Computed values

| formula | space group | case | functional | remark | result |
|---|---|---|---|---|---|
| wurtzite AlN | - | tungsten substituting for aluminum (W(Al)) | DD-RSH-CAM | - | photoluminescence linewidth at 300 K for recombination of a conduction-band electron with the defect in charge state +2 0.69 eV |
| YOF | P21/c, No. 14 | native fluorine interstitial (F(i)) | r2SCAN with HSE06 band edges | further charges may be stable | photoluminescence linewidth at 300 K for recombination of a conduction-band electron with the defect in charge state 0 0.69 eV |
| o-HfO2 | Pca21, No. 29 | silicon substituting for hafnium (Si(Hf)) | r2SCAN with HSE06 band edges | further charges may be stable | full width at half maximum of the emission band at 300 K for hole capture at charge -1 0.87 eV |
| Y3ScO6 | R-3 | O vacancy, site 18f at 0.03 0.21 0.4 | hybrid DFT (HSE06) | further charges may be stable | full width at half maximum of the emission band at 300 K for hole capture at charge +1 0.63 eV |
| CaTi2O4-type MgAl2O4 | - | beryllium substituting for aluminum (Be(Al)) | r2SCAN with HSE06 band edges | further charges may be stable | photoluminescence linewidth at 300 K for recombination of a conduction-band electron with the defect in charge state 0 0.86 eV |
| SrTaF7 | P21/m, No. 11 | erbium substituting for strontium (Er(Sr)) | r2SCAN with HSE06 band edges | further charges may be stable | full width at half maximum of the emission band at 300 K for hole capture at charge 0 0.75 eV |
| ZnInGaO4 | R3m, No. 160 | vanadium substituting for gallium | DD-RSH-CAM | - | full width at half maximum of the emission band at 300 K for hole capture at charge 0 0.80 eV |
| Al2Se3 | Cc, No. 9 | titanium substituting for aluminum (Ti(Al)), Wyckoff position 4a (0.03, 0.25, 0.5) | r2SCAN+rVV10 with HSE06 band edges | - | photoluminescence linewidth at 300 K for recombination of a conduction-band electron with the defect in charge state +1 0.32 eV |
| Hf7TiO16 | P1 | O vacancy, site 1a at 0.36 0.12 0.3 | r2SCAN with HSE06 band edges | further charges may be stable | full width at half maximum of the emission band at 300 K for hole capture at charge +1 0.67 eV |
| RbDyO2 | R-3m | Rb vacancy | r2SCAN with HSE06 band edges | further charges may be stable | photoluminescence linewidth at 300 K for recombination of a conduction-band electron with the defect in charge state 0 0.57 eV |
| La2O2(SO4) | C2/c, No. 15 | fluorine substituting for oxygen (F(O)), 8f lattice site located at 0.25, 0.49, 0.62 | r2SCAN with HSE06 band edges | - | full width at half maximum of the emission band at 300 K for hole capture at charge 0 0.63 eV |
| monoclinic Ga2Se3 | - | selenium antisite on the gallium site (Se(Ga)), Wyckoff position 4a (0.03, 0.25, 0.5) | r2SCAN with HSE06 band edges | - | photoluminescence linewidth at 300 K for recombination of a conduction-band electron with the defect in charge state 0 0.36 eV |
| wurtzite CdTe | - | tellurium antisite on the cadmium site (Te(Cd)) | r2SCAN+rVV10 with HSE06 band edges | - | photoluminescence linewidth at 300 K for recombination of a conduction-band electron with the defect in charge state +1 0.36 eV |
| Sr2SnO4 | Cmce, No. 64 | vacancy on the strontium sublattice (V(Sr)) | r2SCAN with HSE06 band edges | - | photoluminescence linewidth at 300 K for recombination of a conduction-band electron with the defect in charge state -1 0.62 eV |
| B-Ta2O5 | - | hydrogen substituting for oxygen (H(O)), 8f lattice site located at 0.11, 0.45, 0.97 | DD-RSH-CAM | further charges may be stable | full width at half maximum of the emission band at 300 K for hole capture at charge 0 0.71 eV |
| KNaSmTaO5 | P4/nmm, No. 129 | vacancy on the potassium sublattice (V(K)) | r2SCAN with HSE06 band edges | further charges may be stable | photoluminescence linewidth at 300 K for recombination of a conduction-band electron with the defect in charge state 0 0.84 eV |